Calculated properties

DFT (PBEsol) predicts that Li6La2Ag7Au in Pm has a unit cell volume (16 atoms) of 302.4 Å³ and a volume per atom of 18.90 Å³.

hybrid DFT (HSE06) gives cadmium monoxide in Fm-3m a unit cell volume of 104.2 Å³ and a number of atoms in the cell of 8.

DFT (r2SCAN) gives BaFe4Sb12 in Im-3 a unit cell volume (34 atoms) of 792.5 Å³.

DFT (r2SCAN) predicts that Sr3AgSbO6 in R-3c has a unit cell volume (hexagonal axes, 66 atoms) of 980.1 Å³ and a volume per atom of 14.85 Å³.

DFT-LDA gives MoReTe4 in P-6m2 a unit cell volume of 146.2 Å³ and a number of atoms in the cell of 6.

PET-OMat-S (machine-learned potential) predicts that MoGe in P6/mmm has a unit cell volume (6 atoms) of 109.9 Å³.

hybrid DFT (HSE06) predicts that WPtCd in P4/nmm has a unit cell volume of 101.1 Å³ and a number of formula units Z of 2.

MACE-MPA-0 (machine-learned potential) predicts that TaV2Ir3Rh3Zn3 in Imm2 has a unit cell volume of 340.6 Å³, a number of atoms in the cell of 24 and a volume per atom of 14.19 Å³.

DFT (r2SCAN) predicts that SrAs2O6 in P6_3/mcm has a unit cell volume of 224.3 Å³ and a number of formula units Z of 2.

hybrid DFT (HSE06) gives RuAsSe in P2_1/c a unit cell volume (Z = 4) of 206.7 Å³.

DFT (PBEsol) gives Cd6SSe5 in P31m a unit cell volume of 330.3 Å³ and a number of atoms in the cell of 12.

DFT-LDA gives CaMgF4 in P4/mmm a unit cell volume of 67.20 Å³ and a number of formula units Z of 1.